DFT results

| crystal | space group | system | theory | remark | result | lab value |
|---|---|---|---|---|---|---|
| Co3Al2Si3O12 | Ia-3d | - | r2SCAN+D3 | D3 may have made this false | spin magnetic moment of Co 2.63 μB | - |
| CsZnUTe3 | Cmcm | - | DFT-HSE06 | - | computed min. direct gap 1.29 eV | - |
| MgCdZn2Te4 | I-4 | - | DFT-r2SCAN | - | computed min. direct gap 1.88 eV | - |
| ZnAl2Te4 | I-4 | - | r2SCAN+rVV10 | - | theoretical density 4.89 g/cm³; energy relative to the most stable decomposition products -21 meV per atom; cohesion energy 3.28 eV atom⁻¹ | density = 4.965 g/cm³ (chalcopyrite type, calculated from X-ray cell) |
| HgCdSe2 | P3m1 | n-type carriers | HSE06 + SOC | - | Seebeck coefficient S at T = 600 K and doping concentration 1e+18 cm⁻³ -224 μV K⁻¹; Seebeck coefficient S at T = 600 K and doping concentration 1e+19 cm⁻³ -87 μV K⁻¹ | - |
| TlLaSTe | R3m | - | WC | - | computed direct band gap 2.021 eV | - |
| TlLaI | P-3m1 | - | DFT-HSE06 | - | computed band gap E_g 0.5 eV | - |
| Ge(CH5PO3N2)3(HPO3)(NH2)2 | P1 | - | HSE06+D3 | - | computed min. direct gap 5.09 eV; computed electronic band gap E_g with SOC included 5.08 eV; theoretical density 1.98 g/cm³; energy relative to the most stable decomposition products 133 meV per atom | - |
| amorphous Si36.36N18.18O45.45 (at.%) | - | hydrogen interstitial defect, averaged over sites | DFT-HSE06 | this method failed its lab check in oxides; a learned potential made the glass; HSE06 spreads holes too much in silica; the carrier often lies away from the defect | (+1/0) charge transition level above the VBM 3.45 eV; donor ionization energy (+1/0) 2.00 eV; acceptor ionization energy (0/-1) 2.51 eV; (0/-1) charge transition level below the CBM 2.94 eV | - |
| α-Bi2O3 | P21/c | - | DFT-r2SCAN | - | static dielectric constant κ 32 | static permittivity = 18.2 (298 K, at 2 MHz) |
| K3Au5Pb | Imma | - | DFT-r2SCAN | - | C44 26.2 GPa; C55 20.0 GPa; C66 12.2 GPa | - |
| Tl3InPu2Te6 | C2/m | - | r2SCAN+rVV10 | - | magnitude of m_s(Pu) with SOC 4.79 μB | - |
| Na3Li3MgCl8 | R-3m | - | DFT-HSE06 | - | computed band gap E_g 7.0 eV | - |
| molybdenite (moly disulfide) | P63/mmc | gold substituting for molybdenum, under the most favorable growth conditions for the defect | r2SCAN+rVV10 with HSE06 band edges | - | defect formation energy with E_F halfway between the VBM and CBM 4.28 eV | - |
| Gd2Ru3Ge5 | Ibam | - | DFT-r2SCAN | - | gadolinium electric field gradient (V_zz) 6.78 ×10²¹ V/m²; η of the EFG at Gd 0.36; Gd quadrupolar coupling constant C_Q (absolute value) 208 MHz; max. NQR freq. (Gd) 106 MHz | - |
| CdGeN2 (cadmium germanium nitride) | I-42d | - | r2SCAN + SOC | The undoped crystal's own electrons and holes change the coefficient by 10 μV/K or more up to 10¹⁸ per cm³ at 900 K, and the second set's often at heavier doping and lower temperature too. Those values hang on the gap, and on giving electrons and holes the same relaxation time. r2SCAN usually makes a gap too narrow. HSE06 gives these bands a gap of 2.03 eV | intrinsic electrical conductivity divided by the relaxation time at 900 K 0.0070 ×10¹⁸ per Ω m s | - |
| Mg2VTaN4 | P2/m | - | BEEF-vdW | - | N(E) within ~0.4 eV of E_F 0.376 states/eV per atom; maximum local spin moment 1.124 μB | - |
| MgInGaTe4 | I-4 | - | r2SCAN+rVV10 | - | C11 43.3 GPa; C12 23.1 GPa; C13 23.8 GPa; C33 43.4 GPa; C44 22.9 GPa; C66 23.2 GPa | - |
| SrZn4Ge2(131) surface | Cmmm | - | DFT-r2SCAN | - | WF 4.0 eV | - |
| Hf3PN6 | Cmc21 | n-type carriers | r2SCAN + SOC | The undoped crystal's own electrons and holes change the coefficient by 10 μV/K or more up to 10²¹ per cm³ at 300 K, up to 10²¹ at 600 K and up to 10²¹ at 900 K, and the second set's often at heavier doping and lower temperature too. Those values, of which some even have their sign reversed, hang on the overlap, and on giving electrons and holes the same relaxation time. r2SCAN can close a real gap. HSE06 gives these bands no gap | Seebeck coefficient S at T = 600 K and doping concentration 1e+18 cm⁻³ -2 μV K⁻¹; Seebeck coefficient S at T = 600 K and doping concentration 1e+19 cm⁻³ -2 μV K⁻¹; Seebeck coefficient S at T = 600 K and doping concentration 1e+20 cm⁻³ -2 μV K⁻¹; Seebeck coefficient S at T = 600 K and doping concentration 1e+21 cm⁻³ 0 μV K⁻¹ | - |
| LaAgAlSi2 | I4mm | - | DFT-PBEsol | - | frequency of the lowest Γ-point optical mode (negative values denote imaginary frequencies) 69.29 cm^-1; phonon-limited basal-plane resistivity at 300 K 19.77 μΩ-cm; phonon contribution to the c-axis resistivity at 300 K 61.35 μΩ-cm; λ_ep 0.545; electron mean free path (EMFP) at 300 K 7.559 nm | - |
| FeCoGaAl | I-4m2 | - | DFT-r2SCAN | - | T_N 640 K; molecular-field ordering temperature 788 K; Θ_CW -192 K; spin wave (SW) bandwidth W_SW 441 meV; speed of the fastest magnons 110 km/s | - |
| Cu2AlGeTe4 | I-42m | - | r2SCAN+rVV10 | - | V/N 28 Å³/atom | - |
| Ba2Fe3O8 | P-1 | at 600 K | r2SCAN+U | - | phononic part of the thermal conductivity 1.9 W/m·K; isotope-pure lattice thermal conductivity (LTC) 1.9 W/m·K; lattice thermal conductivity at a grain size of 100 nm 1.7 W/m·K; lattice heat diffusivity 0.68 mm²/s; ρc_v 2.76 MJ/(m³ K); heat-capacity-weighted anharmonic linewidth (% of frequency) 6.7 | - |
| FeInO | P4/mmm | - | r2SCAN+rVV10 | - | ρλ along the worst axis 77.7 ×10⁻¹⁶ Ω m² | - |
| Cu3Sn | I4/mmm | - | DFT-HSE06 | - | frequency of the lowest Γ-point optical mode (negative values denote imaginary frequencies) 94.86 cm^-1 | - |
| SnPtS4 | Imma | - | DFT-PBEsol | - | computed direct band gap 0.971 eV | - |
| Rh8Ni(001) surface | I4/mmm | slab thickness = 5.6 Å | DFT-PBEsol | - | WF 5.0 eV | - |
| InSb(P2O7)2(100) surface | Pna21 | terminated by O over O, half a layer of O and O, from the bulk band edges | DFT-r2SCAN | - | surface electron affinity (EA) 5.7 eV | - |
| Sr2NbN3 | C2/c | interstitial N, in the growth that favours it most | r2SCAN with HSE06 band edges | further charges may be stable | formation energy at the VBM for charge state -3 10.39 eV | - |
| K5BaH7 | Cmcm | - | DFT-HSE06 | - | computed min. direct gap 3.94 eV; computed electronic band gap E_g with SOC included 3.91 eV | - |
| Sc3Al | P63/mmc | - | DFT-r2SCAN | - | electron occupation of the 3d subshell per scandium atom 1.9; centroid of the occupied Sc 3d PDOS (E_F = 0) -1.13 eV; electron occupation of the 3p subshell per aluminum atom 2.8; centroid of the occupied Al 3p PDOS (E_F = 0) -1.86 eV | - |